Calculated properties

zincblende CdSe
functional: DFT-PBE
unit cell volume: 238.2 Å³
number of formula units Z: 4
volume per atom: 29.78 Å³